Computed values

r2SCAN predicts that Pd₅AgAu₄ (P4/mmm) has a D(E_F) of 0.46 per eV per atom. r2SCAN gives Mg₆Sn₂N (Fm3̄m) a D(E_F) of 0.36 per eV per atom. r2SCAN predicts that CaIrSn (P6̄2m) has a D(E_F) of 0.48 per eV per atom. r2SCAN predicts that Fe₂Pd₃Pt (Cmmm) has a D(E_F) of 0.63 per eV per atom. r2SCAN predicts that Eu (Cmme) has a D(E_F) of 0.62 per eV per atom. r2SCAN predicts that FeIr₂ (P3̄m1) has a D(E_F) of 1.10 per eV per atom. r2SCAN predicts that Ba₃Pd₄Zn₄ (I4̄3m) has a D(E_F) of 0.62 per eV per atom. r2SCAN predicts that LaAu₃Al (P6₃/mmc) has a D(E_F) of 0.74 per eV per atom. r2SCAN gives ordered Ta₀.₅Nb₀.₅Au (Cmm2) a D(E_F) of 0.65 per eV per atom. r2SCAN gives LaMg3In4 (P4/mmm) a D(E_F) of 0.33 per eV per atom. r2SCAN predicts that Sc4Ir2CuZn (R-3m) has a D(E_F) of 0.60 per eV per atom. r2SCAN predicts that VWMo (C2/m) has a D(E_F) of 0.50 per eV per atom.